Simulation summary

BaAg4Ga2 in Cmmm; r2SCAN; unit cell volume (14 atoms) 304.4 Å³